Calculated properties

At the PET-OMat-S (machine-learned potential) level, Ga4As3Sb [I-42m] shows a conventional cell volume of 404.7 Å³ and a number of formula units Z of 2.